First-principles data

scheelite-type BaWO4 in I41/a, N on O's site, in the growth that favours it most; r2SCAN with HSE06 band edges; formation energy (EF = Eg/2): 2.14 eV
Ca3Mn2N4 in C2/m, #12, opposite spins on successive (010) layers; r²SCAN; electronic density of states near the Fermi level (within about 0.4 eV): 0.407 states/eV per atom; highest spin magnetic moment among all atomic sites: 2.409 μ_B
Mg3Sn(CO3)4 in R32, #155; r²SCAN; Kurtz–Perry effective second-harmonic generation coefficient dKP: 1.73 pm/V; maximum SHG coefficient d for parallel pump and harmonic polarizations: 2.50 pm/V; nonlinear optical Miller delta δM: 0.189 pm/V
Hf2N2S in Immm, (001) surface, ending in half a plane of S over Hf, from the bulk band edges; r²SCAN; surface ionization potential (IP): 6.5 eV